Task: estimate the DFT-r2SCAN result for Al23B50 (No. 2).
Answer: total magnetic moment 0.00 μB/formula unit

Task: estimate the DFT-r2SCAN result for BaIn2 (No. 194).
Answer: magnetic moment 0.00 μB/formula unit

Task: estimate the DFT-r2SCAN result for TaW2Ge (No. 129).
Answer: total magnetic moment 0.00 μB/formula unit

Q: What does PBE+U give for CoSb2MnO6 (No. 15) (remark: other calculations of this phase find no net moment)?
A: The magnetic moment is 6.0 μB per formula unit.

Task: estimate the DFT-r2SCAN result for Mn3ZnN (No. 11).
Answer: total magnetic moment per formula unit 0.00 μB

Q: What does r2SCAN+rVV10 give for Rb3Mo2Br9 (No. 160)?
A: The total magnetic moment is 0.00 μB/formula unit.

Q: What does DFT-r2SCAN give for BaGa2Ge2 (No. 63)?
A: The magnetic moment is 0.00 μB per formula unit.

Task: estimate the DFT-r2SCAN result for Pt12Si5 (No. 87).
Answer: net moment 0.00 μB per formula unit

Q: What does DFT-r2SCAN give for Pd2S (P42/nnm)?
A: The magnetic moment is 0.00 μB/formula unit.

Task: estimate the DFT-HSE06 result for orthorhombic ZnGeN2 (Pna21).
Answer: total magnetic moment per formula unit 0.00 μB

Q: What does DFT-r2SCAN give for ScMg2Ir2 (No. 139)?
A: The net magnetic moment is 0.00 μB per formula unit.

Task: estimate the DFT-r2SCAN result for Ca2Rh3Ge (No. 166).
Answer: net magnetic moment per formula unit 0.00 μB

Task: estimate the DFT-HSE06 result for Sr2MnRuO6 (I4/m).
Answer: total spin moment per formula unit 0.00 μB

Task: estimate the r2SCAN+rVV10 result for titanium oxysulfate (TiO(SO4)) (No. 15).
Answer: total magnetic moment 0.00 μB/formula unit

Task: estimate the DFT-r2SCAN result for Y5C3P (No. 146).
Answer: total magnetic moment 0.00 μB/formula unit

Task: estimate the r2SCAN+rVV10 result for Au6Ge5S9 (No. 17).
Answer: total magnetic moment 0.00 μB per formula unit

Q: What does DFT-r2SCAN give for Y2C6Te3 (P-3m1)?
A: The total spin moment is 0.00 μB per formula unit.

Q: What does DFT-r2SCAN give for MnCoNiAl (No. 47)?
A: The magnetic moment is 5.0 μB/formula unit.

Task: estimate the DFT-r2SCAN result for β-PbO2 (P42/mnm).
Answer: magnetic moment 0.00 μB per formula unit

Task: estimate the DFT-r2SCAN result for cation-ordered wurtzite Zn3WN4.
Answer: net moment per formula unit 0.00 μB

Q: What does r2SCAN+rVV10 give for sodium hexachlorohafnate (Na2HfCl6) (No. 148)?
A: The magnetic moment per formula unit is 0.00 μB.

Task: estimate the DFT-r2SCAN result for CsCl-type LiPb.
Answer: net magnetic moment 0.00 μB per formula unit

Q: What does DFT-r2SCAN give for NaCaN (Pnma)?
A: The net magnetic moment is 0.00 μB per formula unit.

Q: What does r2SCANh give for Sr2ZnH6 (No. 225)?
A: The total magnetic moment is 0.00 μB/formula unit.

Task: estimate the DFT (LDA) result for Ni9GaAl2 (No. 123).
Answer: total spin moment 0.96 μB/formula unit

Task: estimate the DFT-r2SCAN result for PuNi3-type ThFe3 (No. 166).
Answer: net magnetic moment 6.50 μB per formula unit

Task: estimate the r2SCAN+rVV10 result for Y12SnSi4S28 (No. 1).
Answer: net moment 0.00 μB per formula unit

Q: What does r2SCAN+rVV10 give for Ge2RuI6 (No. 148)?
A: The total magnetic moment is 0.00 μB per formula unit.

Task: estimate the r2SCAN+U result for FeTi2O2(PO4)2 (No. 14).
Answer: total magnetic moment 4.00 μB per formula unit

Task: estimate the r2SCAN+rVV10 result for Sc5As4Se (Immm).
Answer: magnetic moment per formula unit 0.00 μB

Task: estimate the OFR2 result for PtNi5 (No. 187) (remark: another spin order may be lower).
Answer: net magnetic moment per formula unit 3.62 μB

Task: estimate the r2SCAN+D4 result for ScGeTe3 (R-3).
Answer: net magnetic moment per formula unit 0.00 μB